Computed values

[r2SCAN] monoclinic Zr3Au4Ge4 [Pm, No. 6]: hull distance = 75 meV/atom, cohesion energy = 4.68 eV per atom, total DOS at the Fermi energy = 0.18 per eV per atom, band-structure Sommerfeld coefficient γ_band = 4.7 mJ/(mol K²), crystal density = 10.58 g cm⁻³, E_form (SOC) = -0.496 eV per atom
[r²SCAN+rVV10] trigonal TaSeS [P-3m1, No. 164]: hull distance = 6 meV/atom, total DOS at the Fermi energy = 0.45 per eV per atom, band-structure Sommerfeld coefficient γ_band = 3.21 mJ/(mol K²), crystal density = 7.73 g cm⁻³, E_form (SOC) = -1.069 eV per atom
[r2SCAN] orthorhombic YZrAg [Cmcm, No. 63]: hull distance = 85 meV/atom, cohesion energy = 4.36 eV per atom, total DOS at the Fermi energy = 0.77 per eV per atom, band-structure Sommerfeld coefficient γ_band = 5.43 mJ/(mol K²), crystal density = 6.71 g cm⁻³
[r2SCAN] hexagonal Mn6Ge2B [P-62m, No. 189]: hull distance = 21 meV/atom, cohesion energy = 3.92 eV per atom, total DOS at the Fermi energy = 0.47 per eV per atom, band-structure Sommerfeld coefficient γ_band = 10.08 mJ/(mol K²), crystal density = 7.01 g cm⁻³
[r2SCAN] tetragonal Y2Rh3CuSi4 [P-4m2, No. 115]: hull distance = 104 meV/atom, cohesion energy = 5.66 eV per atom, total DOS at the Fermi energy = 0.51 per eV per atom, band-structure Sommerfeld coefficient γ_band = 12.1 mJ/(mol K²), crystal density = 6.73 g cm⁻³
[r2SCAN] Ba12IrAg6 [R-3]: hull distance = 54 meV/atom, cohesion energy = 2.75 eV per atom, total DOS at the Fermi energy = 0.66 per eV per atom, band-structure Sommerfeld coefficient γ_band = 29.6 mJ/(mol K²), crystal density = 4.78 g cm⁻³, E_form (SOC) = -0.173 eV per atom
[r2SCAN] trigonal CaScPt2Ga2 [P-3m1, No. 164]: hull distance = 19 meV/atom, cohesion energy = 4.91 eV per atom, total DOS at the Fermi energy = 0.56 per eV per atom, band-structure Sommerfeld coefficient γ_band = 7.92 mJ/(mol K²), crystal density = 8.80 g cm⁻³, E_form (SOC) = -1.041 eV per atom
[r2SCAN] tetragonal ScAsSe [I4/mmm, No. 139]: hull distance = 90 meV/atom, cohesion energy = 4.50 eV per atom, total DOS at the Fermi energy = 0.10 per eV per atom, band-structure Sommerfeld coefficient γ_band = 0.72 mJ/(mol K²), crystal density = 5.59 g cm⁻³
[r2SCAN] monoclinic V4W5Mo2 [C2/m, No. 12]: hull distance = 10 meV/atom, cohesion energy = 6.44 eV per atom, total DOS at the Fermi energy = 0.51 per eV per atom, band-structure Sommerfeld coefficient γ_band = 13.3 mJ/(mol K²), crystal density = 13.35 g cm⁻³, E_form (SOC) = -0.088 eV per atom
[r2SCAN] tetragonal Nb4Ru5In [P4/mmm, No. 123]: hull distance = 67 meV/atom, cohesion energy = 6.23 eV per atom, total DOS at the Fermi energy = 0.95 per eV per atom, band-structure Sommerfeld coefficient γ_band = 22.4 mJ/(mol K²), crystal density = 10.32 g cm⁻³
[r²SCAN+rVV10] monoclinic La6BiP2Se3 [C2/m, No. 12]: hull distance = 37 meV/atom, cohesion energy = 5.58 eV per atom, total DOS at the Fermi energy = 0.39 per eV per atom, band-structure Sommerfeld coefficient γ_band = 10.9 mJ/(mol K²), crystal density = 6.33 g cm⁻³, E_form (SOC) = -1.982 eV per atom
[r2SCAN] orthorhombic Sc2ReB6 [Pbam, No. 55]: hull distance = 0.0 meV/atom, cohesion energy = 6.65 eV per atom, total DOS at the Fermi energy = 0.21 per eV per atom, band-structure Sommerfeld coefficient γ_band = 4.50 mJ/(mol K²), crystal density = 6.49 g cm⁻³, E_form (SOC) = -0.778 eV per atom
[r2SCAN] Rh5GaB2 [Immm]: hull distance = 23 meV/atom, cohesion energy = 5.70 eV per atom, total DOS at the Fermi energy = 0.64 per eV per atom, band-structure Sommerfeld coefficient γ_band = 12.16 mJ/(mol K²), crystal density = 10.32 g cm⁻³
[r2SCAN] Y3Au4Sn2Si2 [Immm]: hull distance = 39 meV/atom, cohesion energy = 4.57 eV per atom, total DOS at the Fermi energy = 0.26 per eV per atom, band-structure Sommerfeld coefficient γ_band = 6.8 mJ/(mol K²), crystal density = 9.63 g cm⁻³, E_form (SOC) = -0.782 eV per atom
[r2SCAN] 6R-calcium disilicide (CaSi2) [R-3m, No. 166]: hull distance = 0.0 meV/atom, cohesion energy = 4.24 eV per atom, total DOS at the Fermi energy = 0.15 per eV per atom, band-structure Sommerfeld coefficient γ_band = 1.05 mJ/(mol K²), crystal density = 2.44 g cm⁻³ [experimental value: density = 2.5 g/cm³ (298 K)]
[r2SCAN] Ni3CuGa2 [P4/mmm]: hull distance = 52 meV/atom, cohesion energy = 4.18 eV per atom, total DOS at the Fermi energy = 0.47 per eV per atom, band-structure Sommerfeld coefficient γ_band = 6.60 mJ/(mol K²), crystal density = 9.07 g cm⁻³
[r2SCAN] orthorhombic LaYNi4In2 [Pmm2, No. 25]: hull distance = 16 meV/atom, cohesion energy = 4.37 eV per atom, total DOS at the Fermi energy = 0.47 per eV per atom, band-structure Sommerfeld coefficient γ_band = 8.88 mJ/(mol K²), crystal density = 7.78 g cm⁻³
[r2SCAN] Mg14CuAl [P-6m2]: hull distance = 68 meV/atom, cohesion energy = 1.94 eV per atom, total DOS at the Fermi energy = 0.31 per eV per atom, band-structure Sommerfeld coefficient γ_band = 11.8 mJ/(mol K²), crystal density = 2.13 g cm⁻³
[r2SCAN] hexagonal PaPt3 [P63/mmc, No. 194]: hull distance = 0.0 meV/atom, cohesion energy = 6.95 eV per atom, total DOS at the Fermi energy = 0.43 per eV per atom, band-structure Sommerfeld coefficient γ_band = 4.04 mJ/(mol K²), crystal density = 18.84 g cm⁻³, E_form (SOC) = -1.086 eV per atom
[r2SCAN] Ca4IrAg [C2/c]: hull distance = 1 meV/atom, cohesion energy = 3.37 eV per atom, total DOS at the Fermi energy = 0.53 per eV per atom, band-structure Sommerfeld coefficient γ_band = 7.44 mJ/(mol K²), crystal density = 4.40 g cm⁻³, E_form (SOC) = -0.306 eV per atom
[r2SCAN] monoclinic Ni4Au2Ge7 [C2/m, No. 12]: hull distance = 32 meV/atom, cohesion energy = 4.18 eV per atom, total DOS at the Fermi energy = 0.29 per eV per atom, band-structure Sommerfeld coefficient γ_band = 8.7 mJ/(mol K²), crystal density = 9.31 g cm⁻³, E_form (SOC) = -0.132 eV per atom
[r2SCAN] cubic Zr6Pt16Al7 [Fm-3m, No. 225]: hull distance = 20 meV/atom, cohesion energy = 6.35 eV per atom, total DOS at the Fermi energy = 0.45 per eV per atom, band-structure Sommerfeld coefficient γ_band = 31.0 mJ/(mol K²), crystal density = 13.59 g cm⁻³, E_form (SOC) = -1.147 eV per atom
[r2SCAN] tetragonal ZnAl [P4/nmm, No. 129]: hull distance = 22 meV/atom, cohesion energy = 2.51 eV per atom, total DOS at the Fermi energy = 0.27 per eV per atom, band-structure Sommerfeld coefficient γ_band = 1.30 mJ/(mol K²), crystal density = 5.06 g cm⁻³
[r²SCAN+rVV10] Tl5Sn3Br12 [P-62m]: hull distance = 47 meV/atom, cohesion energy = 2.86 eV per atom, total DOS at the Fermi energy = 0.38 per eV per atom, band-structure Sommerfeld coefficient γ_band = 18.2 mJ/(mol K²), crystal density = 5.72 g cm⁻³, E_form (SOC) = -0.812 eV per atom
[r2SCAN] cubic PdPtZn2 [Fm-3m, No. 225]: hull distance = 20 meV/atom, cohesion energy = 3.79 eV per atom, total DOS at the Fermi energy = 0.35 per eV per atom, band-structure Sommerfeld coefficient γ_band = 3.32 mJ/(mol K²), crystal density = 12.8 g cm⁻³, E_form (SOC) = -0.586 eV per atom
[r2SCAN] TaNiB [Cmcm]: hull distance = 31 meV/atom, cohesion energy = 6.91 eV per atom, total DOS at the Fermi energy = 0.33 per eV per atom, band-structure Sommerfeld coefficient γ_band = 2.37 mJ/(mol K²), crystal density = 12.63 g cm⁻³, E_form (SOC) = -0.641 eV per atom
[r2SCAN] tetragonal Mn5Co4Ru [P4/mmm, No. 123]: hull distance = 57 meV/atom, cohesion energy = 4.26 eV per atom, total DOS at the Fermi energy = 0.69 per eV per atom, band-structure Sommerfeld coefficient γ_band = 16.2 mJ/(mol K²), crystal density = 8.54 g cm⁻³
[r2SCAN] ZrPtIn [P-62c]: hull distance = 0.0 meV/atom, cohesion energy = 5.52 eV per atom, total DOS at the Fermi energy = 0.35 per eV per atom, band-structure Sommerfeld coefficient γ_band = 2.49 mJ/(mol K²), crystal density = 11.38 g cm⁻³, E_form (SOC) = -0.928 eV per atom
[r2SCAN] orthorhombic TaVMo14 [Cmmm, No. 65]: hull distance = 7 meV/atom, cohesion energy = 5.77 eV per atom, total DOS at the Fermi energy = 0.48 per eV per atom, band-structure Sommerfeld coefficient γ_band = 18.2 mJ/(mol K²), crystal density = 10.47 g cm⁻³, E_form (SOC) = -0.060 eV per atom
[r2SCAN] Ba2Pd6ZnAs [C2/m]: hull distance = 74 meV/atom, cohesion energy = 3.93 eV per atom, total DOS at the Fermi energy = 0.39 per eV per atom, band-structure Sommerfeld coefficient γ_band = 9.1 mJ/(mol K²), crystal density = 8.01 g cm⁻³
[r2SCAN] cubic WCr22C6 [Fm-3m, No. 225]: hull distance = 137 meV/atom, cohesion energy = 4.37 eV per atom, total DOS at the Fermi energy = 0.59 per eV per atom, band-structure Sommerfeld coefficient γ_band = 40.6 mJ/(mol K²), crystal density = 7.54 g cm⁻³, E_form (SOC) = 0.123 eV per atom
[r2SCAN] Sc8RhGa2 [C2/m]: hull distance = 68 meV/atom, cohesion energy = 4.39 eV per atom, total DOS at the Fermi energy = 0.51 per eV per atom, band-structure Sommerfeld coefficient γ_band = 13.3 mJ/(mol K²), crystal density = 4.31 g cm⁻³